compound, method, remark, valence offset (film less substrate) [eV], conduction offset (film less substrate) [eV]
RbHoO2(0001) (R-3m)/potassium aurate (011) (Pmmm), r²SCAN+rVV10 with HSE06 band edges, 4f levels left out, 1.59, 3.75
zinc diarsenide (100) (P21/c)/gallium arsenide (100) (F-43m), r²SCAN+rVV10 with HSE06 band edges, -, -0.325, -0.751
"Pnnm CaCl2(010) on Fd-3m Si(100), fit 4", r²SCAN+rVV10 with HSE06 band edges, -, -3.77, 2.16
lutetium orthovanadate (100) (I41/amd)/indium monoselenide (0001) (P63/mmc), r²SCAN+rVV10 with HSE06 band edges, -, -3.15, 0.150